optB88-vdW predicts that CHfLa (Pmmn) has a DOS near E<sub>F</sub> (about ±0.2 eV) of 0.922 states/eV per atom.
r2SCAN+D3(BJ)+SOC gives a (110) slab of MoV (P4/nmm) (10.8 Å thick film) a DOS near E<sub>F</sub> (about ±0.2 eV) of 0.866 states/eV per atom.